Q: What does r2SCAN+rVV10 give for a cubic VN(100)/anti-K2NiF4-type Ca$_{4}$Bi$_{2}$O(001) stack?
A: The minimum distance across the interface d$_{min}$ is 2.39 Å and the dipole potential step across the interface is 0.0765 eV.

Task: estimate the r2SCAN+rVV10 result for a CsCl-type ErMg(111)/face-centered cubic Au(111) stack.
Answer: minimum distance across the interface d$_{min}$ 2.55 Å

Q: What does r2SCAN+rVV10 give for Fm-3m TiC(100) on Pm-3m BaSnO3(110), fit 4?
A: The minimum distance across the interface d$_{min}$ is 1.41 Å and the dipole potential step across the interface is -0.129 eV.

Task: estimate the r2SCAN+rVV10 result for a tetragonal TiAl(001)/orthorhombic RuAs$_{2}$(101) stack.
Answer: minimum distance across the interface d$_{min}$ 2.50 Å and dipole potential step across the interface 0.195 eV

Q: What does r2SCAN+rVV10 give for a cubic ZrC(100)/cubic ZnS(100) stack?
A: The minimum distance across the interface d$_{min}$ is 2.01 Å and the dipole potential step across the interface is -0.85 eV.

Task: estimate the r2SCAN+rVV10 result for a hexagonal C(0001)/rhombohedral NiBr$_{2}$(0001) stack.
Answer: minimum distance across the interface d$_{min}$ 3.46 Å and dipole potential step across the interface -0.75 eV

Task: estimate the r2SCAN+rVV10 result for a 3C-Ag(110)/tetragonal AlGaAs$_{2}$(100) [zincblende (110)] stack.
Answer: minimum distance across the interface d$_{min}$ 2.55 Å and dipole potential step across the interface -0.44 eV

Task: estimate the r2SCAN+rVV10 result for Fm-3m Co2MnSi(111) on Fm-3m CaF2(111).
Answer: minimum distance across the interface d$_{min}$ 2.06 Å and dipole potential step across the interface 1.15 eV

Task: estimate the r2SCAN+rVV10 result for a cubic HfO$_{2}$(110)/trigonal SiO$_{2}$(10$\bar{1}$0) stack.
Answer: minimum distance across the interface d$_{min}$ 1.61 Å

Q: What does r2SCAN+rVV10 give for an orthorhombic Ru$_{2}$Si(001)/monoclinic Ga$_{2}$Se$_{3}$(010) stack?
A: The minimum distance across the interface d$_{min}$ is 2.42 Å and the dipole potential step across the interface is -0.107 eV.

Task: estimate the r2SCAN+rVV10 result for a body-centered cubic Mo(100)/cubic PbTe(100) stack.
Answer: minimum distance across the interface d$_{min}$ 2.86 Å

Task: estimate the r2SCAN+rVV10 result for a cubic RuAl(100)/rhombohedral KPrTe$_{2}$(10$\bar{1}$4) stack.
Answer: minimum distance across the interface d$_{min}$ 2.63 Å and dipole potential step across the interface 1.22 eV